Simulation summary

Compound	Space group	Case	Theory	Remark	Result
double perovskite La₂ZnPtO₆	-	N incorporated on the O sublattice, atomic position 4e: 0.26, 0.7, 0.05	hybrid DFT (HSE06)	-	(+/0) donor level above the valence band 0.88 eV; (+/0) donor level below the conduction band 2.47 eV; (0/-) acceptor level above the valence band 1.56 eV; (0/-) acceptor level below the conduction band 1.79 eV
Sr₃Ga₃SbSi₂O₁₄	#150	N incorporated on the O sublattice, 6g (0.09, 0.22, 0.77)	r2SCAN with HSE06 band edges	-	(0/-) acceptor level above the valence band 2.71 eV; (0/-) acceptor level below the conduction band 2.81 eV
AlN (aluminum nitride)	-	defect pair of C incorporated on the N sublattice and B incorporated on the Al sublattice	PBE0	B_Al–C_N(+3) has rearranged away from the named sites	(3+/2+) triple donor level above the valence band 1.34 eV
PdGeSeS₂	#12	Ge antisite on the Pd site	DD-RSH-CAM	further charges may be stable	(+/0) donor level above the valence band 0.83 eV; (+/0) donor level below the conduction band 1.65 eV
Bi₂GeO₅	#36	Dy incorporated on the Bi sublattice	hybrid DFT (HSE06)	further charges may be stable; 4f levels left out	(2+/0) transition level above the valence band 0.60 eV; (2+/0) transition level below the conduction band 3.19 eV
monoclinic HfO₂	#14	Sr incorporated on the Hf sublattice	DFT (r2SCAN)	the host may rearrange around Sr_Hf(+1); the host may rearrange around Sr_Hf(0)	(+/0) donor level above the valence band -0.08 eV
Cs3Tb2DyS6	C2/m	V on Dy's site	DD-RSH-CAM	4f levels left out	(+/0) donor level above the valence band 0.22 eV; (+/0) donor level below the conduction band 3.47 eV; (0/-) acceptor level above the valence band 2.41 eV; (0/-) acceptor level below the conduction band 1.28 eV
Ca₅Ge₃O₁₁	#2	Li incorporated on the Ca sublattice, on the 2i (0.07, 0.45, 0.75) site	hybrid DFT (HSE06)	-	(+/-) transition level above the valence band 1.01 eV; (+/-) transition level below the conduction band 4.18 eV
ordered Hg₀.₅Cd₀.₅S	#31	Fe incorporated on the Cd sublattice	hybrid DFT (HSE06)	-	(+/0) donor level above the valence band 0.54 eV; (+/0) donor level below the conduction band 0.70 eV
Si2N2O	Cmc21	vacancy of N next to interstitial H	DFT (r2SCAN)	v_N–H_i(0) can rearrange into a lower defect; v_N–H_i can rearrange into a lower defect	(2+/0) transition level above the valence band 1.12 eV; (0/2-) transition level above the valence band 4.38 eV
β-Ga₂O₃	#12	defect pair of Si incorporated on the Ga sublattice and N incorporated on the O sublattice	PBE0	the host may rearrange around N_O–Si_Ga(+6); N_O–Si_Ga(+6) may not be converged; N_O–Si_Ga(+5) is lower with its parts further apart; N_O–Si_Ga(+5) has rearranged away from the named sites; the host may rearrange around N_O–Si_Ga(+5); N_O–Si_Ga(+5) may not be converged	(6+/5+) transition level above the valence band 0.89 eV
IrSb₂ (iridium antimonide)	#14	Te incorporated on the Sb sublattice, atomic position 4e: 0.16, 0.64, 0.32	r2SCAN with HSE06 band edges	further charges may be stable	(+/-) transition level above the valence band 0.55 eV; (+/-) transition level below the conduction band 0.21 eV